At the r2SCAN level, Ga2O3 in Pbcn shows a magnetic moment of 0.00 μB per formula unit.
At the PBE level, cubic Al2CCr3Ni in No. 227 (remark: another spin order may be lower) shows a magnetic moment per formula unit of 3.45 μB.